DFT results

HSE gives NaLaCa₂Se₄ (space group No. 65) a unit cell volume (16 atoms) of 437.1 Å³.

GGA-PBEsol predicts that NiNb₃ (space group No. 223) has a unit cell volume of 127.4 Å³ and a number of atoms in the cell of 8.

HSE gives CrP (chromium phosphide) (space group No. 63) a unit cell volume (Z = 4) of 90.05 Å³.

GGA-PBEsol gives TiCu2Al (space group F-43m) a unit cell volume of 212.3 Å³ and a number of formula units Z of 4.

PET-OMAD-S (machine-learned potential) predicts that SnIn₂Se (space group No. 122) has a unit cell volume (Z = 4) of 518.9 Å³ and a volume per atom of 32.43 Å³.

r²SCAN predicts that ZrNiP2 (space group P4/nmm) has a unit cell volume of 115.8 Å³ and a number of atoms in the cell of 8.

GGA-PBEsol gives Mo₂Nb (space group No. 164) a unit cell volume of 47.86 Å³, a number of formula units Z of 1 and a volume per atom of 15.95 Å³.

r²SCAN gives Y3ScS6 (space group P21/m) a unit cell volume of 443.8 Å³ and a number of formula units Z of 2.

r²SCAN predicts that Al₄Pt₃Co (space group No. 229) has a unit cell volume of 221.4 Å³ and a number of formula units Z of 2.

r²SCAN gives Zn₂SrO₃ (space group No. 36) a unit cell volume (24 atoms) of 340.6 Å³.

LDA gives MgNaBN₂ (space group No. 119) a unit cell volume (10 atoms) of 142.5 Å³.

MACE-MPA-0 (machine-learned potential) predicts that Ag₃Ti₃Hf₃HgMg₂ (space group No. 35) has a unit cell volume (Z = 2) of 470.7 Å³.

PET-MAD-S 1.6 (machine-learned potential) gives Ga₂S₂Te (space group No. 109) a unit cell volume of 517.4 Å³ and a number of formula units Z of 4.

r²SCAN gives double perovskite cesium sodium yttrium chloride a unit cell volume of 1237 Å³ and a number of atoms in the cell of 40.

GGA-PBEsol predicts that ZnSnO3 (space group Amm2) has a unit cell volume (10 atoms) of 166.1 Å³.

r2SCAN+rVV10 gives AgAlS₂ (silver aluminium sulfide) (space group No. 166) a unit cell volume (hexagonal axes, Z = 3) of 205.8 Å³.

PBEsol+D3(BJ) predicts that CdAgI₃ (space group No. 12) has a unit cell volume of 617.4 Å³, a number of atoms in the cell of 20 and a volume per atom of 30.87 Å³.

LDA predicts that rock-salt ScN (space group Fm-3m) has a unit cell volume (8 atoms) of 87.03 Å³ and a volume per atom of 10.88 Å³.

GGA-PBEsol gives L12 YAl3 (space group Pm-3m) a unit cell volume of 75.17 Å³, a number of formula units Z of 1 and a volume per atom of 18.79 Å³.

r²SCAN gives Lu7AgGe4O20 (space group P-1) a unit cell volume of 852.5 Å³ and a number of atoms in the cell of 64.

r²SCAN predicts that AgPdLa₆ (space group No. 139) has a unit cell volume (16 atoms) of 512.6 Å³.

r2SCAN+rVV10 gives Hg3Te2F2 (space group I213) a unit cell volume of 707.6 Å³, a number of formula units Z of 4 and a volume per atom of 25.27 Å³.

r²SCAN predicts that Ga₃In₂As₂Sb₃ (space group No. 160) has a unit cell volume (hexagonal axes, 30 atoms) of 864.7 Å³ and a volume per atom of 28.82 Å³.

r2SCAN+rVV10 gives CdNa₂Cl₄ (space group No. 122) a unit cell volume of 682.1 Å³, a number of formula units Z of 4 and a volume per atom of 24.36 Å³.

GGA-PBEsol predicts that Heusler Ga₂IrLi has a unit cell volume (Z = 4) of 217.0 Å³.

GGA-PBEsol predicts that CsBe4As3 (space group P4/mmm) has a unit cell volume of 146.5 Å³, a number of formula units Z of 1 and a volume per atom of 18.32 Å³.

r²SCAN predicts that Mn₇Ge (space group No. 225) has a unit cell volume (32 atoms) of 485.7 Å³.

r2SCAN+rVV10 gives RbCuBr3 (space group I4/mmm) a unit cell volume of 556.6 Å³ and a number of formula units Z of 4.

GGA-PBEsol predicts that Pd₃Ti₂ (space group No. 63) has a unit cell volume of 301.3 Å³ and a number of atoms in the cell of 20.

r²SCAN gives TmNdSiO₅ (space group No. 14) a unit cell volume (32 atoms) of 409.9 Å³.

r²SCAN gives ThCa₆O₈ (space group No. 225) a unit cell volume (Z = 4) of 928.8 Å³.

GGA-PBEsol gives NbTi₄ZrN₆ (space group No. 156) a unit cell volume (12 atoms) of 118.9 Å³.